Computed values

## BaCuSn in P-6m2
DFT (PBEsol) results
density of states within about 0.2 eV of the Fermi level: 0.846 states/eV per atom
mean Fermi velocity: 3.627 10⁵ m/s
shear modulus (Hill average): 15.12 GPa
Young's modulus (Hill average): 40.82 GPa
elastic constant C11: 72.60 GPa
elastic constant C12: 52.41 GPa

## Li4Ba2InSb3 in P-4m2
hybrid DFT (HSE06) results
sizes of the largest moments within atomic spheres (In): 0.13 μB

## TlBr3Cl in P1
r2SCAN+rVV10 results
volume: 34 Å³ per atom

## Ca2Au2PAs in P3m1, at 4 GPa
DFT (PBEsol) results
lowest optical phonon at the zone centre (negative if imaginary): 62.58 cm⁻¹

## Au4SiBi in Cmcm
DFT (r2SCAN) results
energy of formation: 0.1 eV per atom

## Cs2CaH4 in I4/mmm, at 300 K
DFT (r2SCAN) results
lattice thermal conductivity (a): 4.5 W/(m K)
lattice thermal conductivity (b): 4.5 W/(m K)
lattice thermal conductivity (c): 1.9 W/(m K)

## YGa4Al in Pmma
DFT (r2SCAN) results
energy of formation: -0.3 eV per atom

## CrPd14Sn in P4/mmm
DFT (r2SCAN) results
volume: 15 Å³ per atom

## Ti2MoB2 in P4/mbm
DFT (r2SCAN) results
reflectance (450 nm): 51 %
reflectance (550 nm): 48 %
reflectance (633 nm): 50 %
reflectance (650 nm): 52 %

## chalcopyrite ZnSnAs2 in I-42d
rVV10 results
bulk modulus: 52 GPa

## Pd2OsTe6 in P-31m
r2SCAN+rVV10 results
density: 8.84 g/cm³
energy above competing phases: 75 meV/atom
cohesive energy: 3.82 eV/atom
states at Fermi level: 0.58 per eV per atom

## BaCaPt8B2 in P6/mmm
DFT (r2SCAN) results
colour CIELAB (L*): 79
colour CIELAB (a*): 1
colour CIELAB (b*): 4
colour CIELAB (C*): 5